Li4NCl (space group R-3m) was studied in r²SCAN, where its mean longitudinal polar phonon equals 58 meV.

HfMn2Nb (space group #139) was studied in r²SCAN, where its sizes of spin moments (with spin-orbit coupling, Mn) equals 3.48 μB.

Within r²SCAN, AgGe3La2Zn4 (space group #115) is found to have an electrons per atom (filled shells, Zn 3d) of 9.9, a band centre from the Fermi level (filled shells, Zn 3d) of -7.94 eV, an electrons per atom (filled shells, Ge 4s) of 1.5, a band centre from the Fermi level (filled shells, Ge 4s) of -9.11 eV, an electrons per atom (filled shells, Ge 4p) of 3.6 and a band centre from the Fermi level (filled shells, Ge 4p) of -3.21 eV.

AsGaIn4P4 (space group #119) was studied in MACE-MPA-0 (machine-learned potential), where its elastic constant C44 equals 38.82 GPa, its Poisson's ratio (Hill average) equals 0.311, its Vickers hardness (empirical estimate) equals 4.289 GPa, its longitudinal speed of sound in a polycrystal equals 4.726 km/s, its transverse speed of sound in a polycrystal equals 2.474 km/s and its elastic Debye temperature equals 278.0 K.

Within r²SCAN+rVV10 with HSE06 band edges, In on Cd's site in HgCd3Te4 (space group P-43m) (in the growth that favours it most) is found to have a formation energy with Fermi level at valence band top (charge +1) of -0.58 eV and a formation energy with Fermi level at valence band top (charge 0) of 0.54 eV.

Within r²SCAN, the (30-1) surface of Sc3C2 (space group C2/m) is found to have a surface energy of 1.24 J/m2.

CaCl8K6 (space group #225) was studied in r²SCAN+rVV10, where its volume equals 31.8 Å³/atom.

Within r²SCAN, Au5Cu6In (space group #65) (remark: metallic, and in good metals electrons carry most of the heat) is found to have a bulk over shear modulus of 4.66, a longitudinal sound speed of 3.68 km/s, a transverse sound speed of 1.50 km/s, a mean sound speed of 1.70 km/s, a Debye temperature of 206 K and a minimum lattice thermal conductivity of 0.62 W/(m K).

Within r²SCAN+U, AgAuF6Ni (space group #163) is found to have a rms displacement at 298 K (F, c) of 0.155 Å and a rms displacement at 298 K (F, perpendicular to c) of 0.138 Å.

C22H16O2 (space group P1) was studied in r²SCAN+rVV10, where its mean Bader basin volume (C) equals 10.7 Å³, its mean Bader basin volume (H) equals 6.6 Å³ and its mean Bader basin volume (O) equals 16.6 Å³.

O13P3V3Zn (space group #4) was studied in r²SCAN+U shifted to the HSE06 gap, where its refractive index at long wavelengths equals 1.83, its electronic permittivity equals 3.34, its refractive index at 589 nm equals 1.94, its birefringence at long wavelengths equals 0.094, its birefringence at 589 nm equals 0.214 and its onset of direct absorption at 1 per μm equals 2.32 eV.

Within r²SCAN, the (021) surface of MgSn2Bi2 (space group Cmc21) is found to have a surface energy of 0.26 J/m2.